Computed values

[r²SCAN+rVV10] TlSrPuCl6 in P-31c: E above hull = 88 meV/atom, energy of cohesion = 4.06 eV per atom, theoretical density = 4.15 g/cm³, formation energy with SOC = -2.262 eV per atom
[r²SCAN] Sc3CSb in Cmcm: Vzz at the C nucleus = -0.37 ×10²¹ V/m², η of the EFG at C = 0.96, Vzz at the Sb nucleus = 14.0 ×10²¹ V/m², η of the EFG at Sb = 0.49, modulus of the antimony nuclear quadrupole coupling e²Qq/h = 184 MHz, Sb NQR frequency ν_NQR (highest line) = 52.9 MHz